rhombohedral NbBa₃NaO₆ in R3̄c, #167 by r2SCAN → thermal-expansion term (dE_g/dT)_TE at 300 K -0.06 meV/K, implicit (lattice dilation) part of the zero-point bandgap correction -10 meV, implicit (lattice dilation) shift of Eg at 300 K from its static-lattice value -22 meV
spinel ZnGa2O4 in Fd-3m by r2SCAN → fixed-lattice el-ph contribution to dE_g/dT at 300 K -0.45 meV/K, fixed-lattice el-ph contribution to ΔEg(ZPR) -388 meV, constant-volume vibrational band-gap renormalisation at 300 K -452 meV
cubic ordered AlSb₀.₇₅As₀.₂₅ in P4̄3m, #215 by r2SCAN → thermal-expansion term (dE_g/dT)_TE at 300 K -0.03 meV/K, implicit (lattice dilation) part of the zero-point bandgap correction -10 meV, implicit (lattice dilation) shift of Eg at 300 K from its static-lattice value -13 meV
orthorhombic Ga₂SrSe₄ in Cccm, #66 by r2SCAN → temperature coefficient of the band gap at 300 K -0.46 meV/K, zero-point motion correction to the bandgap -93 meV, Eg(300 K) − Eg(static lattice) -190 meV, change in band gap from 0 to 300 K -97 meV, average electronic contribution to the dielectric constant 5.80
hexagonal CdTe by r2SCAN → fixed-lattice el-ph contribution to dE_g/dT at 300 K -0.34 meV/K, fixed-lattice el-ph contribution to ΔEg(ZPR) -34 meV, constant-volume vibrational band-gap renormalisation at 300 K -121 meV
MgZnO2 in Pna21 by r2SCAN → temperature coefficient of the band gap at 300 K -0.61 meV/K, zero-point motion correction to the bandgap -400 meV, Eg(300 K) − Eg(static lattice) -499 meV, change in band gap from 0 to 300 K -99 meV, average electronic contribution to the dielectric constant 3.40